Calculated properties

According to GW (G0W0@PBE), O1 Se1 Zr1 in F-43m, cubic has a calculated energy band gap of 1.36 eV.
According to PBE0@PBE, Hf1 O1 S1 in P213, cubic (under biaxial strain of +0.75% in the (001) plane) has a calculated energy band gap of 4.73 eV.
According to DFT-PBE, Au1 Li5 O4 in C2/m, monoclinic has a calculated energy band gap of 2.04 eV.
At the DFT-HSE06 level, Tl2Sr(SeO4)2 in R-3m shows a calculated energy band gap of 5.11 eV.
According to DFT-HSE06, Nb1 Rb2 Se4 Tl1 in I-42m, tetragonal has a calculated energy band gap of 2.48 eV.
According to DFT-PBE, an atomically thin sheet of Bi2 Ge1 Se2 Te2 has a calculated energy band gap of 0.00 eV.
According to r²SCAN+rVV10, Tl5Te3 in I4/mcm has a calculated energy band gap of 0.00 eV. In the lab, it shows a band gap of 0 eV (body-centered tetragonal, a metal, no gap).
According to TPSS, tetragonal rutile SnO2 (initial structure: rutile) has a calculated energy band gap of 0.97 eV. In experiments on SnO2 (P42/mnm), the band gap is 3.54 eV (rutile, 298 K, direct).